Calculated properties

Within DFT (r2SCAN), Sr2Ca3 (Fdd2) is found to have a nearest neighbours (Sr–Ca) of 3.88 Å and a nearest neighbours (Ca–Ca) of 3.93 Å.

Within DFT (r2SCAN), calcium ruthenium rhodium phosphide (CaRuRhP₂) (No. 119) is found to have a quadrupole coupling size (Ru) of 25.6 MHz, a highest NQR line (Ru) of 7.67 MHz, a field gradient Vzz (Rh) of -1.30 ×10²¹ V/m², a field gradient's asymmetry (Rh) of 0.00, a field gradient Vzz (P) of 3.77 ×10²¹ V/m² and a field gradient's asymmetry (P) of 0.43.

the Ca-La-Zn-In compound CaLaZn₃In (No. 156) was studied in hybrid DFT (HSE06), where its lowest optical phonon at the zone centre (negative if imaginary) equals 57.24 cm⁻¹.

Within HSE06 with spin–orbit coupling, p-type conduction in α-bismuth(III) telluride is found to have a Seebeck coefficient at 300 K (doping 1e+18 per cm³) of 135 μV/K, a Seebeck coefficient at 300 K (doping 1e+19 per cm³) of 239 μV/K, a Seebeck coefficient at 300 K (doping 1e+20 per cm³) of 105 μV/K and a Seebeck coefficient at 300 K (doping 1e+21 per cm³) of 33 μV/K.